SevenNet-l3i5 (machine-learned potential) predicts that AlNbCSi [No. 160] (remark: doubtful: it relaxed to a cell whose proportions differ from the given one's by over 8%) has a cell volume V (hexagonal axes, Z = 3) of 158.9 Å³.
PBEsol predicts that AuAgSb [P4/nmm] has a cell volume V of 124.1 Å³, a number of formula units Z of 2 and a volume per atom of 20.68 Å³.
TM gives Ag3Sb11 [No. 8] a cell volume V of 886.2 Å³ and a number of formula units Z of 2.
r²SCAN gives Ba8Zn3Cd [C2/m] a cell volume V of 1068 Å³ and a number of atoms in the cell of 24.